First-principles data

DFT (r2SCAN) gives Li3Ag2Ge3 (Pn-3m) a free-carrier plasma energy without interband screening of 4.47 eV, a lowest volume plasmon energy E<sub>p</sub> of 13.56 eV, a LSPR quality factor −ε′/ε″ (λ = 633 nm) of 1.1, an α<sub>s</sub> (opaque sample) of 26 %, a visible light transmission (VLT) through a 10 nm film of 22 % and a ⟨ε<sub>2</sub>^inter⟩ (800–2500 nm) of 51.
DFT (r2SCAN) gives tetragonal Ir2ZnB2 (I4/mmm, #139) a mean Bader atomic volume of iridium of 16.8 Å^3, a mean Bader atomic volume of zinc of 10.4 Å^3 and a mean Bader atomic volume of boron of 5.8 Å^3.
DFT (r2SCAN) gives GdCd<sub>2</sub>Sn (I4/mmm) a ρ of 8.27 g/cm3, a ΔE vs. competing phases of 262 meV/atom, a cohesive energy per atom of 2.54 eV atom⁻¹ and a density of states at the Fermi level of 0.70 per eV per atom.
DFT (r2SCAN) gives a F<sub>i</sub><sup>×</sup> center in Sc<sub>4</sub>C<sub>2</sub>F (R-3m) (supercell size: 28 atoms) (remark: doubtful: the cells may differ in a second way, such as a distortion that only some of them made, so their differences needn't come from the stated change) a mean density of states in a window of roughly ±0.4 eV centred on E<sub>F</sub> of 0.384 states/eV per atom.
DFT (r2SCAN) gives the Ag<sub>3</sub>SbO<sub>4</sub>(110) surface (P4<sub>1</sub>22) (AgO termination above SbO<sub>2</sub>, from the bulk band edges) a surface ionization potential (IP) of 5.61 eV.
DFT-PBEsol predicts that Fe<sub>3</sub>Pt<sub>2</sub>Ni (P4/mmm) has a mean density of states in a window of roughly ±0.4 eV centred on E<sub>F</sub> of 0.826 states/eV per atom, an electron spin polarization in an energy window around E<sub>F</sub> of -39.20 %, a highest Γ-point phonon frequency of the simulation cell of 279.6 cm-1 and a highest spin magnetic moment among all atomic sites of 2.828 μB.
DFT (r2SCAN) predicts that MnAl5 (Pmma) has a largest spin magnetic moment in an atom-centered sphere of 2.63 μB.
r²SCAN+rVV10 predicts that CsHgNpS<sub>3</sub> (Cmcm) has a calculated direct gap E<sub>g</sub>^dir of 0.44 eV and a calculated band gap with SOC of 0.24 eV.
r²SCAN with HSE06 band edges gives a Ta<sub>Mg</sub> center in ordered Mg<sub>0.125</sub>Zn<sub>0.875</sub>Se (F-43m) (remark: further charges may be stable) a ZPL (e⁻ capture at q = +2) of 1.48 eV, a relaxation energy for electron capture in charge state +2 of 0.25 eV, a mean phonon energy ħω for electron capture at q = +2 of 25 meV, a lower limit on the Huang–Rhys factor for electron capture by a center of charge +2 of 10.0, a classical energy barrier to non-radiative electron capture by the defect in charge state +2 of 1.50 eV and an emission maximum assuming radiative electron capture by a center of charge +2 of 1.23 eV.
r²SCAN+rVV10 gives I4/mmm SrGa<sub>4</sub> (101)/I-42d MgGeAs<sub>2</sub> (110), lattice match 2 (remark: this method failed a lab check: work of separation) a work of separation W<sub>sep</sub> of 1.32 J m⁻².
r²SCAN+U predicts that Co<sub>2</sub>FeO<sub>4</sub> (Imma) has a calculated energy band gap of 1.38 eV.
hybrid DFT (HSE06) gives Rb<sub>2</sub>KLuI<sub>6</sub> (Fm-3m) a calculated energy band gap of 4.37 eV.